Simulation summary

According to HSE06 hybrid DFT, Sr2OsBiO6 [No. 148] has a max. atomic spin moment m_s of 2.229 Bohr magnetons.
At the DFT (PBEsol) level, K2RuI6 [No. 225] shows a max. atomic spin moment m_s of 1.164 Bohr magnetons.
According to r2SCAN meta-GGA, the F_C defect in AgBC4N4 [No. 215] (1 of 12 replaced) (remark: doubtful) has a max. atomic spin moment m_s of 0.912 Bohr magnetons.
At the rSCAN level, RbCuInF6 [P312] shows a max. atomic spin moment m_s of 0.785 Bohr magnetons.
According to GAM, Ba2MnP2O8 [No. 12] ((001) biaxial strain, ε = -1.6%) has a max. atomic spin moment m_s of 4.532 Bohr magnetons.
At the r2SCAN meta-GGA level, O [No. 136] (under 3 GPa) shows a max. atomic spin moment m_s of 0.660 Bohr magnetons.
At the r2SCAN meta-GGA level, RbIrF6 [No. 166] shows a max. atomic spin moment m_s of 1.323 Bohr magnetons.
At the HSE06 hybrid DFT level, CoCu3 [Pm-3m] shows a max. atomic spin moment m_s of 1.996 Bohr magnetons.
At the HSE06 hybrid DFT level, the IrCo5(10-10) surface [No. 189] (t_film = 3.8 Å) (remark: doubtful: the run may have ended in a false, metastable or unconverged electronic or spin state) shows a max. atomic spin moment m_s of 2.416 Bohr magnetons.
At the DFT-LDA level, MoO2 [No. 225] (remark: doubtful: the moment doesn't fit the electron count, so bands are partly filled on this k-mesh) shows a max. atomic spin moment m_s of 1.214 Bohr magnetons.
According to revM11, NaMnCl3 [No. 148] ((11-20) biaxial strain, ε = +3%) has a max. atomic spin moment m_s of 4.633 Bohr magnetons.
According to GAM, La2NiGaO6 [C2/m] (spins alternating (010) planes) has a max. atomic spin moment m_s of 0.709 Bohr magnetons.